Compound  Symmetry  Method  Result
Ti$_{3}$NbCd$_{2}$AlPbC$_{2}$  R$\bar{3}$m  r²SCAN+rVV10  unit-cell volume (hexagonal axes, Z = 6) 979.8 Å³
WMoTe$_{4}$  Pm  PBE+D3(BJ)  unit-cell volume 293.8 Å³; number of formula units Z 2
ZrPtGe  P$\bar{6}$m2  DFT-r2SCAN  volume of the unit cell (6 atoms) 121.3 Å³; volume per atom 20.22 Å³
chalcopyrite silver indium sulfide  I$\bar{4}$2d  DFT-HSE06  unit-cell volume 397.0 Å³; number of atoms in the cell 16
KLaTi2O6  Pmm2  SevenNet-0+D3(BJ) (machine-learned potential)  cell volume V 119.9 Å³; number of formula units Z 1
antifluorite lithium telluride  Fm$\bar{3}$m  DFT-HSE06  volume of the unit cell (Z = 4) 272.4 Å³; volume per atom 22.70 Å³
MgAu$_{2}$SnTe$_{4}$  I$\bar{4}$  DFT (LDA)  conventional cell volume 515.3 Å³; number of formula units Z 2; volume per atom 32.21 Å³
CSi$_{9}$  I$\bar{4}$m2  DFT (LDA)  unit cell volume 347.1 Å³; number of formula units Z 2
GeSb$_{2}$Se$_{4}$  R3m  r²SCAN+rVV10  cell volume V (hexagonal axes, Z = 3) 544.9 Å³; volume per atom 25.95 Å³
BaCa$_{3}$Zn$_{2}$  P4mm  DFT-PBEsol  unit cell volume 188.7 Å³; number of formula units Z 1
Hg$_{2}$SnSe$_{4}$  Pc  DFT-HSE06  cell volume (14 atoms) 412.6 Å³; volume per atom 29.47 Å³
Cu$_{2}$ScAlO$_{4}$  P$\bar{3}$m1  revPBE  unit cell volume 95.67 Å³; number of formula units Z 1